Calculated properties

According to rev-vdW-DF2, the neutral S self-interstitial in NbW$_3$S$_7$Se (space group P3m1) (36-atom supercell, elemental reference states) (remark: doubtful: the cells may differ in a second way, such as a distortion that only some of them made, so their differences needn't come from the stated change) has a formation energy of 1.80 eV.

According to r2SCAN, a neutral Li vacancy in LiErO2 (space group P21/c) (Li-rich) has a formation energy of 4.33 eV.

At the r2SCAN level, a neutral Nb vacancy in Nb$_4$VGe$_3$ (space group I4/mcm) (Nb-rich limit) shows a formation energy of 2.35 eV.

At the HSE06 level, a neutral Zr vacancy (site 3 of 5) in Zr4InN (space group P2/m) (24-atom cell, from the pure elements) (remark: doubtful: it includes the strain energy of another functional's geometry) shows a formation energy of 2.09 eV.

At the r²SCAN+rVV10 level, a neutral In vacancy in In$_2$GeSe (space group I$\bar{4}$2d) (In-rich limit) shows a formation energy of 2.33 eV.

At the mBEEF level, a neutral Si-on-Sc antisite in Sc2AlSi2 (space group P4/mbm) (30-atom cell, from the pure elements) (remark: doubtful: it includes the strain energy of another functional's geometry) shows a formation energy of 3.93 eV.

According to LDA, a neutral In antisite on the Bi site in Bi$_2$InSe$_4$I (space group C2/m) (24-atom supercell, elemental reference states) (remark: doubtful: it includes the strain energy of another functional's geometry) has a formation energy of 0.36 eV.

At the r2SCAN level, a neutral Cu vacancy in LaCuOSe (lanthanum copper oxyselenide) (space group P4/nmm) (Cu-rich limit) shows a formation energy of 0.04 eV.

At the MACE-MPA-0 (machine-learned potential) level, the neutral H interstitial in Mn$_6$CN$_2$ (space group P$\bar{3}$1m) (27-atom supercell, elemental reference states) shows a formation energy of 0.03 eV.

According to LDA, the neutral B self-interstitial in GaAlBN$_3$ (space group Cmc2$_1$) (24-atom supercell, elemental reference states) (remark: doubtful: it includes the strain energy of another functional's geometry) has a formation energy of 4.42 eV.

At the PBEsol level, a neutral Au antisite on the Zn site in Zr$_3$PtNiAuZn$_3$ (space group P3) (27-atom supercell, elemental reference states) shows a formation energy of -0.09 eV.

At the r2SCAN level, a neutral O vacancy in double perovskite tricalcium tungstate (4e site (0.26, 0.73, 0.43), under O-rich conditions) shows a formation energy of 6.40 eV.

According to rSCAN, a neutral P vacancy in Ge$_3$P$_4$ (space group P$\bar{4}$3m) (28-atom host supercell, Ge-rich regime) (remark: doubtful: it includes the strain energy of another functional's geometry) has a formation energy of 1.85 eV.

At the r2SCAN level, a neutral P vacancy in ordered CdSn$_{0.5}$Ge$_{0.5}$P$_2$ (space group I$\bar{4}$) (P-rich limit) shows a formation energy of 1.88 eV.

According to PET-OMat-S (machine-learned potential), a neutral Ga vacancy in La8AgGa2 (space group P-1) (33-atom cell, from the pure elements) has a formation energy of 1.80 eV.

According to PBEsol, a neutral P vacancy (9-fold site) in Sc3Ni4P4 (space group C2/m) (33-atom cell, from the pure elements) has a formation energy of 3.25 eV.

According to HSE06+D3(BJ), a neutral O interstitial in PtSTe (space group C2/m) (36-atom cell, from the pure elements) (remark: doubtful: it includes the strain energy of another functional's geometry) has a formation energy of -0.79 eV.

According to r2SCAN, a neutral Mg vacancy in Mg$_2$Pt$_5$Ga (space group Pbam) (Mg-rich limit) has a formation energy of 3.21 eV.

According to r2SCAN, a neutral As antisite on the Sb site (site 5 of 5) in Al$_6$AsSb$_5$ (space group Cm) (48-atom supercell, elemental reference states) has a formation energy of -0.53 eV.

At the LDA level, a neutral Co antisite on the Sn site in Zr$_3$CoAl$_3$Sn$_2$ (space group P31m) (27-atom supercell, elemental reference states) (remark: doubtful: it includes the strain energy of another functional's geometry) shows a formation energy of 0.63 eV.

At the vdW-DF-C09 level, a neutral S antisite on the Sn site in Pb$_3$SnSSe$_3$ (space group Amm2) (32-atom supercell, elemental reference states) (remark: doubtful: it includes the strain energy of another functional's geometry) shows a formation energy of 2.43 eV.

According to HSE06, a neutral O vacancy in SnGe$_2$O$_6$ (space group C2/c) (O-rich limit) has a formation energy of 3.17 eV.

According to LDA, a neutral I antisite on the Mn site in Rb$_2$MnI$_6$ (space group Fm$\bar{3}$m) (36-atom supercell, elemental reference states) (remark: doubtful: it includes the strain energy of another functional's geometry) has a formation energy of 0.70 eV.

According to PET-OMat-S (machine-learned potential), a neutral Pd antisite on the Cu site in Pd$_2$CuIn (space group I4/mmm) (32-atom supercell, elemental reference states) has a formation energy of -0.24 eV.

At the MACE-MPA-0 (machine-learned potential) level, a neutral Ni vacancy in LiNi$_2$P$_2$ (space group I4/mmm) (25-atom supercell, elemental reference states) shows a formation energy of 1.19 eV.

At the r2SCAN level, a neutral Sb vacancy (next to 10 Ti) in Ti$_{10}$PdSb$_5$ (space group C2) (32-atom supercell, elemental reference states) shows a formation energy of 4.28 eV.

According to r²SCAN+U, a neutral O vacancy in rhombohedral perovskite LaNiO$_3$ (O-rich limit) has a formation energy of 1.80 eV.

According to r2SCAN, a neutral Rh antisite on the Pd site in RhPd$_2$In$_4$ (space group I4/mmm) (28-atom supercell, elemental reference states) has a formation energy of 0.03 eV.

At the r²SCAN+rVV10 level, a neutral Mn antisite on the Ni site (next to 8 Fe and 4 Ni) in MnFe$_3$Ni$_4$ (space group P2/m) (32-atom supercell, elemental reference states) shows a formation energy of 0.72 eV.

At the PBEsol level, a neutral Mn antisite on the Pd site (site 1 of 5) in MgMnPd$_{14}$ (space group P4/mmm) (32-atom supercell, elemental reference states) shows a formation energy of -0.59 eV.

At the r2SCAN level, a neutral B vacancy in Co2B (space group I4/mcm) (B-rich) shows a formation energy of 1.28 eV.

At the PET-OMAD-S (machine-learned potential) level, a neutral Nb antisite on the Rh site in NbRhCu$_4$ (space group F$\bar{4}$3m) (24-atom supercell, elemental reference states) shows a formation energy of 1.54 eV.